Computed values

1T-PtSe2 | r²SCAN+rVV10 | energy above hull 0.0 meV/atom | cohesive energy 4.28 eV/atom | states at Fermi level 0.08 per eV per atom | unenhanced Sommerfeld coefficient 0.57 mJ/(mol K²) | density 9.23 g/cm³ | formation energy with spin-orbit coupling -0.435 eV/atom; vs expt.: density = 9.53 g/cm³
Mg2PdAu [P4/mmm, no. 123] | r2SCAN | energy above hull 1 meV/atom | cohesive energy 3.40 eV/atom | states at Fermi level 0.30 per eV per atom | unenhanced Sommerfeld coefficient 2.80 mJ/(mol K²) | density 8.81 g/cm³ | formation energy with spin-orbit coupling -0.669 eV/atom
BiSO [I4/mmm, no. 139] | PET-OMAD-S (machine-learned potential) | lowest optical phonon at the zone centre (negative if imaginary) 59.55 cm⁻¹ | mean linear thermal expansion coefficient at 300 K 13.90 10⁻⁶/K | thermal expansion coefficient across the c axis at 300 K 15.29 10⁻⁶/K | thermal expansion coefficient along the c axis at 300 K 11.14 10⁻⁶/K | mean Grüneisen parameter at 300 K 1.499 | heat capacity at constant pressure at 300 K 67.95 J/(mol K)
TiIrCuAl5 [P3m1, no. 156] | PBEsol+DMFT | electronic heat capacity coefficient γ 6.680 mJ/(mol K²)
hcp Ru [P6_3/mmc, no. 194], +2.25% [1-100]/[0001] shear strain | PBEsol+DMFT | electronic heat capacity coefficient γ 2.188 mJ/(mol K²); vs expt.: unstrained Ru (P63/mmc): Sommerfeld coefficient = 3 mJ/(mol K²)
BaNiRhZn [R3m] | r2SCAN | energy above hull 29 meV/atom | cohesive energy 3.67 eV/atom | states at Fermi level 0.55 per eV per atom | unenhanced Sommerfeld coefficient 5.16 mJ/(mol K²) | density 6.84 g/cm³
Sc4OsCd3 [P4/mmm] | r2SCAN | energy above hull 8 meV/atom | cohesive energy 3.83 eV/atom | states at Fermi level 0.69 per eV per atom | unenhanced Sommerfeld coefficient 13.04 mJ/(mol K²) | density 7.18 g/cm³ | formation energy with spin-orbit coupling -0.395 eV/atom
ordered Hg0.5Zn0.5Te [I-42d, no. 122] | r²SCAN+rVV10, harmonic, at constant volume | harmonic heat capacity at 298 K by r2SCAN 48.6 J/(mol K)
TaSi2 [P6_222, no. 180] | a learned potential, quasi-harmonic to first order, at constant pressure, on a structure that the potential relaxed and DFT didn't | heat capacity at constant pressure at 300 K by a learned potential 66.0 J/(mol K); vs expt.: heat capacity = 65.34 J/(mol K) (298.15 K)
Ag2FeGeS4 [I-4, no. 82] | r2SCAN | vibrational entropy (50 K) 48.0 J/(mol K) | vibrational entropy (100 K) 108.8 J/(mol K) | vibrational entropy (200 K) 206.4 J/(mol K) | vibrational entropy (298 K) 276.0 J/(mol K) | vibrational entropy (600 K) 408.8 J/(mol K) | vibrational entropy (1000 K) 509.6 J/(mol K)
Ba4AgAuO6 [Cmcm] | r2SCAN | isochoric heat capacity (50 K) 86 J/(mol K) | isochoric heat capacity (100 K) 164 J/(mol K) | isochoric heat capacity (200 K) 235 J/(mol K) | isochoric heat capacity (298 K) 264 J/(mol K) | isochoric heat capacity (600 K) 289 J/(mol K) | isochoric heat capacity (1000 K) 295 J/(mol K)
W2Mo2CrN5 [P3m1], P3m1 order with 14% unlike pairs | PBEsol+DMFT | electronic heat capacity coefficient γ 32.70 mJ/(mol K²)
HfZr5In4 [P4/mmm] | r2SCAN | energy above hull 23 meV/atom | cohesive energy 4.79 eV/atom | states at Fermi level 0.70 per eV per atom | unenhanced Sommerfeld coefficient 16.5 mJ/(mol K²) | density 8.16 g/cm³ | formation energy with spin-orbit coupling -0.351 eV/atom
NiAu [Pm-3m], on the lattice of PdAu | PBEsol+DMFT | electronic heat capacity coefficient γ 35.26 mJ/(mol K²)
MoFeAl2 [P4/mmm, no. 123] | r2SCAN | energy above hull 135 meV/atom | cohesive energy 4.53 eV/atom | states at Fermi level 0.28 per eV per atom | unenhanced Sommerfeld coefficient 2.68 mJ/(mol K²) | density 6.14 g/cm³
Fe3Ge [I4/mmm, no. 139] | r2SCAN | energy above hull 48 meV/atom | cohesive energy 4.50 eV/atom | states at Fermi level 0.57 per eV per atom | unenhanced Sommerfeld coefficient 5.36 mJ/(mol K²) | density 8.18 g/cm³